Simulation summary

DFT (r2SCAN) run on Ce₃AlN (Pm-3m) (remark: doubtful) finished: unit-cell volume (Z = 1) = 119.2 Å³, volume per atom = 23.84 Å³
DFT (PBEsol) run on In₂NAs (Cm) finished: unit-cell volume (24 atoms) = 506.1 Å³